Crystal; Symmetry; System; Method; Calculated band gap [eV]
barium strontium niobium oxide (BaSrNb2O6); P4/mmm; at 10 gigapascals; WC; 0.0
cesium perchlorate; I4_1/amd; -; r2SCAN; 6.5
silver tungsten sulfide; I-42m; -; HSE06; 2.1
BaNb2O4; Pbcm; -; HSE06; 1.5
pyrite-type zinc diselenide; Pa-3; -; HSE06; 1.7
rubidium gold telluride (RbAu3Te2); P-3m1; -; HSE06; 2.1
YZnSi; P63/mmc; -; r²SCAN+rVV10; 0.0
Rb2SrH2F2; I4/mmm; -; r²SCAN+rVV10; 4.1